{"compound": "NaCl-type rubidium iodide", "method": "vdW-DF3-opt2", "volume of the unit cell [Å³]": 385.4, "number of formula units Z": 4}
{"compound": "Zn₃Ni₂Rh", "space_group": "P4/mmm", "method": "DFT (LDA)", "volume of the unit cell (Z = 1) [Å³]": 70.28}
{"compound": "Zr8Nb", "space_group": "I4/mmm", "method": "MACE-MPA-0 (machine-learned potential)", "volume of the unit cell [Å³]": 408.8, "number of formula units Z": 2, "volume per atom [Å³]": 22.71}
{"compound": "D019 YMg3", "space_group": "P63/mmc", "method": "DFT-PBE", "volume of the unit cell (8 atoms) [Å³]": 201.0, "volume per atom [Å³]": 25.12}
{"compound": "AlAgCs₂I₆", "space_group": "P4/mmm", "method": "PET-OMAD-S (machine-learned potential)", "volume of the unit cell [Å³]": 379.6, "number of atoms in the cell": 10}
{"compound": "Lu₃K₃SeS₅", "space_group": "P31m", "method": "r²SCAN+D3(BJ)", "volume of the unit cell (Z = 1) [Å³]": 300.6, "volume per atom [Å³]": 25.05}
{"compound": "InScN₂", "space_group": "P4/mmm", "method": "DFT-PBEsol", "volume of the unit cell [Å³]": 47.76, "number of formula units Z": 1, "volume per atom [Å³]": 11.94}
{"compound": "ZnAl4As4Te", "space_group": "I-4", "method": "DFT-r2SCAN", "volume of the unit cell (Z = 2) [Å³]": 480.0, "volume per atom [Å³]": 24.00}
{"compound": "AgCd2TlS4", "space_group": "I-42m", "method": "MACE-MPA-0 (machine-learned potential)", "volume of the unit cell (16 atoms) [Å³]": 422.2}
{"compound": "LaBiAl2O6", "space_group": "P4/mmm", "method": "MACE-MPA-0 (machine-learned potential)", "volume of the unit cell [Å³]": 110.9, "number of atoms in the cell": 10}
{"compound": "GaCoMg₂Sr", "space_group": "P4/mmm", "method": "DFT-r2SCAN", "volume of the unit cell (5 atoms) [Å³]": 112.4, "volume per atom [Å³]": 22.49}
{"compound": "IrWO₄", "space_group": "Cmmm", "method": "PET-OMat-S (machine-learned potential)", "remark": "doubtful: it relaxed to a cell whose proportions differ from the given one's by over 8%", "volume of the unit cell [Å³]": 138.4, "number of formula units Z": 2, "volume per atom [Å³]": 11.53}